{"formula": "(40-1)-oriented Ge2SeS3 surface", "sg": "Cm, #8", "case": "terminated by S over Se, from the bulk band edges", "xc": "HSE06", "surface IP [eV]": 6.78}
{"formula": "Mg2Al2S3Te2", "sg": "P-3m1, #164", "case": "free-standing 2D crystal, 2L", "xc": "rev-vdW-DF2", "surface IP [eV]": 5.44}
{"formula": "Na(H3PO4)(H2PO4)", "sg": "P21/c, #14", "case": "(100) surface plane, terminated by Na over O, from the bulk band edges", "xc": "r2SCAN", "surface IP [eV]": 7.73}
{"formula": "monoclinic YO(OH)", "case": "(100) surface plane, terminated by H over 2 O, from the bulk band edges", "xc": "r2SCAN", "surface IP [eV]": 5.32}